DFT results

When CuC2O4·3H2O (Pcca) is calculated with r²SCAN+U+rVV10, the other spins edge below the valence band top is 0.31 eV and the other spins edge above the conduction band bottom is 1.50 eV.